Simulation summary

Within HSE06 hybrid DFT, InGa$_{2}$AlP$_{4}$ (I$\bar{4}$, #82) is found to have an enthalpy of formation of -0.51 eV per atom.